[MACE-MPA-0 (machine-learned potential)] matlockite-type BaFI: unit cell volume (Z = 2) = 183.5 Å³, volume per atom = 30.59 Å³
[r²SCAN] Zr2MoTiSi4 (Pm): unit cell volume = 127.9 Å³, number of atoms in the cell = 8, volume per atom = 15.99 Å³
[PBEsol] ZrNiGe2 (P4/nmm): unit cell volume = 126.3 Å³, number of atoms in the cell = 8
[r²SCAN] Cu3GaO3 (P1): cell volume (Z = 10) = 760.2 Å³
[r²SCAN] V5IrPt4 (P4/mmm): unit cell volume (10 atoms) = 141.1 Å³, volume per atom = 14.11 Å³
[r²SCAN] Sr3Tl5 (Cmcm): cell volume V (Z = 4) = 1035 Å³
[PBEsol] Li3OsO4 (C2/m) (remark: not the ground state): volume of the unit cell (16 atoms) = 140.1 Å³, volume per atom = 8.754 Å³
[r2SCAN+rVV10] ScZr2Ti3CuTe2 (Amm2): volume of the conventional unit cell (18 atoms) = 347.8 Å³, volume per atom = 19.32 Å³
[PBE] ferroelectric LiNbO3 (R3c): volume of the conventional unit cell (hexagonal axes, Z = 6) = 326.1 Å³
[PBE] rock-salt TiN (Fm-3m): cell volume V = 76.64 Å³, number of atoms in the cell = 8
[r²SCAN] GdIn2O4 (R-3m): cell volume V (hexagonal axes) = 627.5 Å³, number of atoms in the cell = 42
[SCAN] Ir4HgGa3 (P4/mmm): conventional cell volume = 114.8 Å³, number of atoms in the cell = 8
[r²SCAN] MgFeGa (Pnma): unit cell volume = 370.3 Å³, number of formula units Z = 8, volume per atom = 15.43 Å³
[HSE06] cristobalite-type PNO (I2_12_12_1): unit-cell volume = 152.0 Å³, number of atoms in the cell = 12, volume per atom = 12.66 Å³
[r²SCAN] ThCd3 (P63/mmc): unit-cell volume = 198.8 Å³, number of formula units Z = 2, volume per atom = 24.85 Å³
[r²SCAN] Ca3HgO2(O2)2 (C2): cell volume V = 294.6 Å³, number of formula units Z = 2
[r2SCAN+rVV10] CaMnSi (P4/nmm): volume of the conventional unit cell (Z = 2) = 123.1 Å³, volume per atom = 20.51 Å³
[PBEsol] LaFe4P12 (Im-3): unit cell volume (34 atoms) = 464.2 Å³
[r²SCAN] FeGa2Al (P2_1/c): volume of the unit cell (16 atoms) = 246.7 Å³, volume per atom = 15.42 Å³
[r²SCAN] Cu4AgSn (F-43m): cell volume = 340.3 Å³, number of formula units Z = 4, volume per atom = 14.18 Å³
[PET-OMat-S (machine-learned potential)] MgCdS2 (P3m1): volume of the unit cell = 98.45 Å³, number of atoms in the cell = 4
[PBEsol] HfSi (P6_3/mmc): unit cell volume (Z = 2) = 93.33 Å³
[MS-B86bl] LaYPd2 (Pm): unit cell volume = 95.70 Å³, number of atoms in the cell = 4
[PBE0] MgY2SiO6 (R-3): unit cell volume (hexagonal axes, Z = 3) = 306.5 Å³